Task: estimate the DFT-HSE06 result for a defect pair of the nitrogen vacancy and an aluminum-on-silicon substitution (V_N–Al_Si) in sinoite (disilicon dinitride oxide) (remark: Al_Si–v_N(+2) can rearrange into a lower defect; Al_Si–v_N can rearrange into a lower defect; shallow levels aren't counted).
Answer: highest thermodynamically stable charge state 2 e

Task: estimate the DFT-HSE06 result for a cadmium-on-gallium substitution (Cd_Ga) in gallium mononitride (remark: shallow levels aren't counted).
Answer: highest thermodynamically stable charge state 0 e and minimum stable charge -1 e

Task: estimate the DFT-HSE06 result for a defect pair of the copper vacancy and a nitrogen-on-oxygen substitution (V_Cu–N_O) in red copper oxide (Pn-3m, cubic) (remark: shallow levels aren't counted).
Answer: highest thermodynamically stable charge state 0 e and minimum stable charge -1 e

Q: What does DFT-HSE06 give for a defect pair of a silicon-on-aluminum substitution and a hafnium-on-aluminum substitution (Si_Al–Hf_Al) in theta-aluminum(III) oxide (remark: shallow levels aren't counted)?
A: The highest thermodynamically stable charge state is 2 e and the minimum stable charge is -2 e.

Q: What does DFT-HSE06 give for a defect pair of the indium vacancy and a zinc-on-indium substitution (V_In–Zn_In) in bixbyite diindium trioxide (Ia-3, cubic) (remark: the host may rearrange around Zn_In–v_In(+2); shallow levels aren't counted)?
A: The highest thermodynamically stable charge state is 2 e.

Q: What does DFT-HSE06 give for a defect pair of a hydrogen interstitial and a silicon-on-indium substitution (H_i–Si_In) in CuAu-I ordered In0.5Ga0.5As (P-4m2, tetragonal) (ordered mixed crystal) (remark: shallow levels aren't counted)?
A: The highest thermodynamically stable charge state is 2 e and the minimum stable charge is 0 e.

Q: What does DFT-HSE06 give for a defect pair of the hafnium vacancy and a tungsten-on-hafnium substitution (V_Hf–W_Hf) in ordered Hf0.5Zr0.5O2 (Pc, monoclinic) (ordered mixed crystal) (remark: the host may rearrange around W_Hf–v_Hf(+1); W_Hf–v_Hf can rearrange into a lower defect; a level of W_Hf–v_Hf may be missing; shallow levels aren't counted)?
A: The highest thermodynamically stable charge state is 1 e.